Simulation summary

r²SCAN gives CsLiMo3O10 (space group Pnma) a magnitude of CQ(Li) of 0.145 MHz and a highest pure quadrupole resonance frequency of lithium of 0.074 MHz.
r²SCAN predicts that RbOsF6 (space group R-3m) has a lowest q = 0 optical phonon frequency ν_opt (minus sign if imaginary) of -43.21 cm⁻¹.
r2SCAN with HSE06 band edges gives an arsenic-on-tin antisite in chalcopyrite BeSnAs2 (under the most favorable growth conditions for the defect) a formation energy for EF in the middle of the band gap of 0.93 eV.
HSE06 gives C8H18N10S2 (space group P-1) a calculated minimum direct band gap of 3.33 eV and a calculated band-gap energy (incl. SOC) of 3.33 eV.
HSE06 gives BiIn3Te6 (space group P2_1/m) a calculated bandgap energy of 0.2 eV.
learned potential, on a structure that it relaxed and DFT didn't gives Fe11Si5 (110) (space group Pm-3m) (slab: large) a MLIP adsorption energy of O (MLIP-relaxed structure, no DFT relaxation) of -0.737 eV.
r2SCAN+U predicts that Na3Ag3MnCl8 (space group R-3m) has a largest spin magnetic moment in an atom-centered sphere of 4.52 μ_B.
r²SCAN predicts that PrVO4 (space group I4_1/amd) (calculated at 300 K) has a cubic force at classical thermal amplitudes (% of harmonic) of 14, a Γ_4ph as a percentage of Γ_total for heat-carrying phonons of 7 and a percentage contribution of tunneling to thermal conductivity of 3.
r2SCAN+D3(BJ) gives Al4S4TeSe (space group Cm) (-3% (100) biaxial strain) a lattice parameter a of 21.23 Å, a unit cell dimension b of 3.506 Å, a lattice constant c of 5.886 Å, a theoretical density of 3.360 g/cm3, a mean NN distance of 2.288 Å and a shortest S–neighbor distance in the first coordination shell of 2.189 Å.
r²SCAN predicts that Sr2AgPuO6 (space group C2/m) has a me* of 6.80 mₑ.
r2SCAN+U gives Ca2CoAlO5 (space group P1) an effective mass of holes in the b direction of 0.54 mₑ, a hole eff. mass (5° from ab-plane normal) of 3.5 mₑ and an effective hole mass along a direction 5° from the a axis of 6.6 mₑ.
r²SCAN predicts that RbMnZnH6 (space group P-6m2) has a mean atomic volume of 12 Å^3/atom.